KNa3Au2Sb2 (Pm) was studied in r²SCAN+rVV10, where its ΔE$_{hull}$ equals 18 meV per atom, its cohesive energy equals 2.70 eV/atom, its crystallographic density D$_{x}$ equals 5.69 g/cm³ and its spin-orbit-corrected formation energy per atom equals -0.504 eV/atom.
Within r²SCAN+U, FrCrV$_{2}$O$_{7}$ (No. 13) is found to have a ΔE$_{hull}$ of 15 meV per atom, a crystallographic density D$_{x}$ of 5.38 g/cm³ and a spin-orbit-corrected formation energy per atom of -2.371 eV/atom.
BaFe(PO$_{4}$)F$_{2}$ (No. 14) was studied in r²SCAN+U, where its ΔE$_{hull}$ equals 0.0 meV per atom and its crystallographic density D$_{x}$ equals 4.60 g/cm³.
Within r²SCAN+U, SrMoSbO$_{6}$ (No. 163) is found to have a ΔE$_{hull}$ of 89 meV per atom, a crystallographic density D$_{x}$ of 5.13 g/cm³ and a spin-orbit-corrected formation energy per atom of -2.230 eV/atom.
AuPF6 (Fm-3m) was studied in r²SCAN, where its ΔE$_{hull}$ equals 159 meV per atom, its cohesive energy equals 3.64 eV/atom, its crystallographic density D$_{x}$ equals 4.02 g/cm³ and its spin-orbit-corrected formation energy per atom equals -2.110 eV/atom.
Within r²SCAN, BaBiO$_{2}$(NO$_{3}$) (No. 8) is found to have a ΔE$_{hull}$ of 0.0 meV per atom, a cohesive energy of 4.40 eV/atom, a crystallographic density D$_{x}$ of 5.49 g/cm³ and a spin-orbit-corrected formation energy per atom of -1.439 eV/atom.
Rb$_{4}$Cd$_{2}$PbSn (No. 38) was studied in r²SCAN, where its ΔE$_{hull}$ equals 0.0 meV per atom, its cohesive energy equals 1.67 eV/atom, its crystallographic density D$_{x}$ equals 4.36 g/cm³ and its spin-orbit-corrected formation energy per atom equals -0.278 eV/atom.
ZrNbO$_{4}$ (No. 12) was studied in r²SCAN, where its ΔE$_{hull}$ equals 110 meV per atom, its cohesive energy equals 7.07 eV/atom and its crystallographic density D$_{x}$ equals 4.90 g/cm³.
Within r²SCAN, Sr3Mg2Cu2As4 (P-3m1) is found to have a ΔE$_{hull}$ of 7 meV per atom, a cohesive energy of 3.59 eV/atom and a crystallographic density D$_{x}$ of 4.75 g/cm³.
CaCuScSe$_{3}$ (No. 11) was studied in r²SCAN, where its ΔE$_{hull}$ equals 0.0 meV per atom, its cohesive energy equals 4.57 eV/atom and its crystallographic density D$_{x}$ equals 4.83 g/cm³.
Pu(SeO$_{3}$)$_{2}$ (No. 14) was studied in r²SCAN, where its ΔE$_{hull}$ equals 0.0 meV per atom, its cohesive energy equals 4.54 eV/atom, its crystallographic density D$_{x}$ equals 6.27 g/cm³ and its spin-orbit-corrected formation energy per atom equals -1.739 eV/atom.
Within r²SCAN, SrCu(TeO$_{3}$)$_{2}$ (No. 15) is found to have a ΔE$_{hull}$ of 51 meV per atom, a cohesive energy of 4.24 eV/atom, a crystallographic density D$_{x}$ of 5.04 g/cm³ and a spin-orbit-corrected formation energy per atom of -1.500 eV/atom.